Simulation summary

| Compound | Space group | System | Method | Remark | Result |
|---|---|---|---|---|---|
| GeS | P21/m | at 300 K | r2SCAN+rVV10 | - | wavenumber below which modes carry 50% of the heat in a polycrystal with 100 nm grains 62 cm-1; wavenumber below which modes carry 90% of the heat in a polycrystal with 100 nm grains 199 cm-1 |
| HfNBr in bilayer form | - | - | r2SCAN+rVV10 | - | W_sep 0.265 J m⁻²; shear stiffness 10.0 GPa/nm; vertical separation Δz from the lower layer's top atom to the upper layer's bottom atom 3.258 Å |
| ilmenite-type MgGeO3 | - | germanium–magnesium anti-site defect pair, charge: 0 | r²SCAN | - | total energy change on exchanging the positions of two nearby atoms 1.94 eV |
| CsNbBr6 | C2/c | - | r2SCAN+rVV10 shifted to the HSE06 gap | - | long-wavelength limit of the optical refractive index n∞ 2.27; clamped-ion dielectric permittivity ε(∞) 5.15; 589 nm refractive index 2.66; Δn(λ → ∞) 0.053; Δn(589 nm) 0.168; threshold energy for direct absorption of 1 per micrometer 2.43 eV |
| spinel Ni2GeO4 | - | +1.5% uniaxial deformation along [110] | GGA-PBEsol | - | net magnetization 0.57 μB per atom |
| orthorhombic Pb4SnS3Se2 | Imm2, orthorhombic | (100) in-plane biaxial strain of -1% | rev-vdW-DF2 | - | ΔE vs. the undeformed cell 1.690 meV atom⁻¹; direction-averaged in-plane stress σip (positive for tension) -0.983 GPa |
| trigonal ordered Cd0.875Zn0.125Se | P3m1, trigonal | - | r²SCAN | without LO-TO splitting | highest optical phonon frequency at Γ 223 cm-1 |
| orthorhombic TiRu3O8 (titanium ruthenium oxide) | Immm, orthorhombic | - | r2SCAN, with independent particles | - | optical constant k of the film at 365 nm 1.32; n_film(365 nm) 2.45 |
| cubic Ti3IrN (titanium iridium nitride) | Pm-3m, cubic | - | r²SCAN | - | imaginary part of the dielectric constant due to interband transitions at 3 eV 21; imaginary part of the dielectric constant due to interband transitions at 5 eV 10 |
| monoclinic C2H4N12 | P2_1/c, monoclinic | - | r2SCAN+SOC | - | SOC-induced valence-band spin splitting 0.00 meV; VB spin-splitting coefficient α 0.00 eV Å; conduction-band spin splitting 0.00 meV; conduction-band spin-splitting coefficient α 0.00 eV Å |
| orthorhombic CaSc2S4 (calcium scandium sulfide) | Pnma, orthorhombic | V(Sc), growth environment most conducive to this defect, lattice site 4c (0.06, 0.25, 0.39) | r2SCAN with HSE06 band edges | further charges may be stable | formation energy (charge +1, Fermi level at VBM) 1.96 eV; formation energy (charge 0, Fermi level at VBM) 3.13 eV; formation energy (charge -1, Fermi level at VBM) 3.19 eV; formation energy (charge -3, Fermi level at VBM) 5.11 eV |
| triclinic Nb-V-Au compound NbVAu | P-1, triclinic | - | r²SCAN | - | Nb 4d orbital occupancy per atom 4.4; barycentre of the filled part of the Nb 4d band referenced to the Fermi energy -2.04 eV; V 3d orbital occupancy per atom 3.9; barycentre of the filled part of the V 3d band referenced to the Fermi energy -1.44 eV; Au 5d orbital occupancy per atom 9.6; barycentre of the filled part of the Au 5d band referenced to the Fermi energy -5.28 eV |
| MgMnP | P4/nmm | Sn substituting for Mg, 1 in 8 | HSEsol | - | mean density of states in a window of roughly ±0.4 eV centred on EF 0.211 states/eV per atom; spin polarization near the Fermi level -68.99 %; total spin magnetic moment of the cell 31.99 μB; largest on-site spin moment 3.940 μB |
| orthorhombic Hf-Cu-Bi compound HfCuBi | Pmma, orthorhombic | - | r2SCAN+rVV10 | - | modulus of the copper nuclear quadrupole coupling e²Qq/h 27.9 MHz; highest Cu NQR frequency 16.1 MHz; Bi-site Vzz 44.1 ×10²¹ V/m²; EFG asymmetry parameter η at the Bi site 0.78; modulus of the bismuth nuclear quadrupole coupling e²Qq/h 450 MHz; highest Bi NQR frequency 71.2 MHz |
| trigonal Cr2N (chromium nitride) | P-31m, trigonal | dilute Cu dopant | r²SCAN | it replaces Cr | dissolution enthalpy under solute-saturated conditions 1.24 eV; solute-induced volume change 1.8 Å³ per solute atom |
| BaCuSeF | P4/nmm | holes | r2SCAN+SOC | - | thermoelectric power (TEP) at 600 K with doping of 1e+18 per cubic centimetre 672 μV/K; thermoelectric power (TEP) at 600 K with doping of 1e+19 per cubic centimetre 474 μV/K; thermoelectric power (TEP) at 600 K with doping of 1e+20 per cubic centimetre 280 μV/K; thermoelectric power (TEP) at 600 K with doping of 1e+21 per cubic centimetre 104 μV/K |
| monoclinic CoRuO4 (cobalt ruthenium oxide) | P2_1/c, monoclinic | - | r2SCAN+U | - | energy separation to the next valence band of the same spin 0.02 eV |
| film of SrSi on Si(111), with segregated P | - | - | r2SCAN with HSE06 band edges | this method failed its lab check | Schottky barrier to the conduction band 0.56 eV; Schottky barrier to the valence band 0.56 eV |
| orthorhombic Au-Ag-In compound Au4AgIn | Cmmm, orthorhombic | - | mBEEF | - | mean density of states in a window of roughly ±0.4 eV centred on EF 0.288 states/eV per atom |
| orthorhombic Mg2OSe | Pmmn, orthorhombic | - | r²SCAN | - | bulk modulus −V(∂P/∂V) 88.7 GPa |
| rhombohedral Ac6US12 (actinium uranium sulfide) | R-3, rhombohedral | - | r2SCAN+rVV10 | - | convex hull distance ΔE_hull 82 meV atom⁻¹; E_coh per atom 5.75 eV per atom; crystallographic density Dx 5.84 g/cc; formation energy per atom including spin-orbit coupling -2.282 eV per atom |
| monoclinic Na5GaGe2 (sodium gallium germanide) | P2_1/m, monoclinic | - | r2SCAN+SOC | The undoped crystal's own electrons and holes change the coefficient by 10 μV/K or more up to 10¹⁹ per cm³ at 600 K and up to 10²⁰ at 900 K, and the second set's often at heavier doping and lower temperature too. Those values, of which some even have their sign reversed, hang on the gap, and on giving electrons and holes the same relaxation time. r2SCAN usually makes a gap too narrow. HSE06 gives these bands a gap of 0.38 eV | undoped Seebeck coefficient at 300 K in the density-of-states scattering model -675 μV/K; undoped Seebeck coefficient at 600 K in the density-of-states scattering model -326 μV/K; undoped Seebeck coefficient at 900 K in the density-of-states scattering model -218 μV/K |
| CaGeF6 | Fm-3m | - | r2SCAN shifted to the HSE06 gap | - | long-wavelength limit of the optical refractive index n∞ 1.35; clamped-ion dielectric permittivity ε(∞) 1.81; 589 nm refractive index 1.35; Abbe number Vd 110; threshold energy for direct absorption of 1 per micrometer 9.55 eV; theoretical energy difference ΔE (absorption onset minus band gap) 0.73 eV |
| trigonal ordered Sn0.25Si0.25Ge0.5 | P3m1, trigonal | at 6 GPa | r²SCAN | - | mean density of states in a window of roughly ±0.2 eV centred on EF 0.066 states/eV per atom |
| ZrAuGa | P-6m2 | (11-20) surface, 8.7 Å film | PET-MAD-S 1.6 (machine-learned potential) | - | specific surface energy 1.80 J m⁻² |
| Ba2Sr3Si7 | P-62m | (21-31) surface | r²SCAN | - | specific surface energy 0.68 J m⁻² |
| orthorhombic YAcCr2O8 (yttrium actinium chromium oxide) | F222, orthorhombic | - | r2SCAN+U | - | convex hull distance ΔE_hull 59 meV atom⁻¹; crystallographic density Dx 5.19 g/cc; formation energy per atom including spin-orbit coupling -2.749 eV per atom |
| Ca2FeN2 | C2/m | - | r2SCAN+SOC | - | magnetic anisotropy constant K 0.38 MJ/m³; magnetocrystalline energy 0.19 meV per magnetic atom |
| monoclinic Ca-Pt compound Ca5Pt2 | C2/c, monoclinic | migration of the Ca vacancy, path: the easiest | r2SCAN on a learned potential's paths | - | E_mig 0.50 eV |
| cubic AlTa7N8 (aluminum tantalum nitride) | Fm-3m, cubic | - | r²SCAN | - | PDOS(EF) of aluminum 3p orbitals per eV per atom of Al 0.023; PDOS(EF) of tantalum 5d orbitals per eV per atom of Ta 0.68; PDOS(EF) of nitrogen 2p orbitals per eV per atom of N 0.15 |
| rhombohedral Sc2Te3 (scandium telluride) | R-3c, rhombohedral | - | r²SCAN | doubtful | CBM effective mass 0.75 m_0 |
| Na2PbMgF6 | R3 | - | r²SCAN | - | minimum Mg–F interatomic distance 2.00 Å; minimum Na–F interatomic distance 2.21 Å; minimum Pb–F interatomic distance 2.38 Å |